DFT results

Within r2SCAN meta-GGA, MgN0.18O0.73/4H-SiC (remark: a learned potential made the glass) is found to have a dielectric film density of 2.82 g/cc and an insulator's high-frequency relative permittivity ε_∞ of 3.38.